Simulation summary

Task: estimate the DFT-HSE06 result for the Cl–Cl complex (Cl_{S}–Cl_{S}) in cubic zinc(II) sulfide (remark: the host may rearrange around Cl_S–Cl_S(0)).
Answer: complex binding energy (positive if bound) for n-type limit, E_F = E_c 0.96 eV and complex binding energy (positive if bound) for neutral pair from neutral constituents 0.96 eV